DFT results

r2SCAN+rVV10 gives C₁₈H₄₂B₂₀ [P1̄] a formation energy of -0.09 eV per atom. vdW-DF-cx predicts that Ba₄Ge₃S₉Cl₂ [P6₃] has a calculated least direct gap of 2.53 eV. Measurements on it find a band gap of 2.91 eV (hexagonal). r2SCAN+rVV10 gives SbAtBr₂ [C2/m] an electron mass (at 6° from the normal to the bc plane) of 0.38 m_e, an electron mass (along b) of 0.41 m_e and an electron mass (at 6° from c) of 1.2 m_e. r2SCAN+rVV10 with HSE06 band edges predicts that the K vacancy (V_K) in CsKZrS₃ [C2/c] (growth conditions giving the lowest defect formation energy) (remark: further charges may be stable) has a formation energy with Fermi level at valence band top (charge +3) of 0.14 eV, a formation energy with Fermi level at valence band top (charge +1) of 0.64 eV, a formation energy with Fermi level at valence band top (charge 0) of 1.07 eV and a formation energy with Fermi level at valence band top (charge -1) of 1.87 eV. DFT-LDA predicts that N replacing P (N_P) (site 3 of 4) in AlB₃P₄ [R3m] (1/16 substitution) has a calculated widest gap near the Fermi level of 0.309 eV and a calculated gap between filled and empty levels of 0.309 eV. r²SCAN predicts that Ni₅Zn [Cmmm] has an electrons per atom (filled shells, Ni 3d) of 8.9, a band centre from the Fermi level (filled shells, Ni 3d) of -2.07 eV, an electrons per atom (filled shells, Zn 3d) of 10 and a band centre from the Fermi level (filled shells, Zn 3d) of -7.35 eV. r2SCAN+rVV10 gives a (1 0 2)-oriented surface of chalcopyrite CdSiSb₂ a surface energy of 0.63 J/m². r²SCAN gives CsK2ZnF6 [P21/c] a volume of 18.1 Å³ per atom. revTPSS gives strontium dinitrate [Pa3̄] a formation energy of -1.06 eV per atom. In experiments on Sr(NO3)2 (Pa-3), the formation enthalpy is -982.36 kJ/mol (single crystal, 298.15 K). r2SCAN+rVV10 gives K₂BiHCl₆ [P1] an electrons per atom (filled shells, K 3p) of 6.0, a band centre from the valence band top (filled shells, K 3p) of -11.42 eV, an electrons per atom (filled shells, Bi 6s) of 2.0, a band centre from the valence band top (filled shells, Bi 6s) of -8.71 eV, an electrons per atom (filled shells, Bi 6p) of 1.8 and an electrons per atom (filled shells, H 1s) of 0.5. HSE06 with spin–orbit coupling predicts that holes in chalcopyrite MgSiAs2 [I-42d] has a highest power factor over relaxation time (300 K) of 13 ×10¹⁰ W/(m K² s), a highest power factor over relaxation time (600 K) of 39 ×10¹⁰ W/(m K² s) and a highest power factor over relaxation time (900 K) of 58 ×10¹⁰ W/(m K² s). r²SCAN predicts that BiScO3 [Pnma] has an electrons per atom (filled shells, O 2p) of 5.0 and a band centre from the valence band top (filled shells, O 2p) of -2.08 eV. r²SCAN gives a (112̄2)-oriented surface of BaSnGe₃O₉ [P6̄c2] a surface ionization energy of 6.65 eV. r2SCAN+U gives Ba3Ta2VO9 [P-3m1] a magnetic moment of 0.00 μB per atom. r2SCAN with spin–orbit coupling gives Ni₂Pt₄Cu₃ [C2/m] a spin magnetisation of 0.26 T. r2SCAN+rVV10 gives PoO(TeO₃) [P2₁2₁2₁] a bulk modulus of 54 GPa. r²SCAN gives Sr₂Pt₃Al₉ [C2/c] a resistivity times mean free path along worst axis of 76.1 ×10⁻¹⁶ Ω m². r²SCAN predicts that Ba₂Hg₃Pd₇O₁₄ [C2/m] has a net spin moment (with spin-orbit coupling) of 0.26 μB per formula unit. HSE gives epsilon-diiron nitride a calculated band gap of 0.00 eV. r2SCAN+rVV10 gives the (10-1) surface of CsOH·3H2O [P21/c] (ending in H over CsH) a filled surface states above valence top of 0.38 eV and a tensile surface stress averaged over directions of 0.2 N/m. r2SCAN+rVV10 predicts that Rb₂LiTiSb₂ [Ibam] has a quadrupole coupling size (Li) of 0.084 MHz, a highest NQR line (Li) of 0.048 MHz, a field gradient Vzz (Ti) of -2.64 ×10²¹ V/m², a field gradient's asymmetry (Ti) of 0.81, a quadrupole coupling size (Ti) of 15.8 MHz and a highest NQR line (Ti) of 3.14 MHz. HSE06+D3 predicts that Zn₂SeCl₂ [P3̄m1] has a density of 4.470 g/cm³, a mean distance to the nearest neighbour of 2.520 Å, a lattice constant a of 3.660 Å, a lattice constant c of 8.988 Å and a mean distance from the Se site to its 6 nearest neighbours of 2.627 Å. HSE predicts that Sr₂PtHfO₆ [C2/m] has a calculated band gap of 3.49 eV. r²SCAN predicts that Ti₂Co₂Ir₂ZnIn [P4̄m2] has a resistivity times mean free path along worst axis of 18.4 ×10⁻¹⁶ Ω m².